First-principles data

Q: What does r2SCAN+rVV10 give for tetragonal ZrO₂(001) on a SrBi₂Ta₂O₉(100) substrate?
A: The shortest distance across the interface is 2.12 angstrom.